Computed values

Na₂Ni(CO₃)₂ in #148 / r2SCAN+U / hole mass (in the ab plane) 3.5 m_e / hole mass (along c) 10 m_e